Computed values

[DFT (PBEsol)] B2 IrAl (space group #221): Voigt–Reuss–Hill shear modulus = 116.2 GPa, VRH Young's modulus = 301.6 GPa, second-order elastic constant C11 = 367.2 GPa, second-order elastic constant C12 = 188.8 GPa, second-order elastic constant C44 = 138.7 GPa, highest Γ-point phonon frequency of the simulation cell = 337.1 cm^-1
[PET-OMAD-S (machine-learned potential)] VN (space group #187), on the lattice of TaN: Voigt–Reuss–Hill shear modulus = 119.5 GPa, VRH Young's modulus = 266.4 GPa, second-order elastic constant C11 = 286.9 GPa, second-order elastic constant C12 = 46.59 GPa, second-order elastic constant C13 = -15.88 GPa, second-order elastic constant C33 = 439.0 GPa; vs experiment: unstrained VN (NaCl type, Fm-3m): shear modulus 142 GPa; unstrained VN (cubic, Fm-3m): Young's modulus 380 GPa (298 K)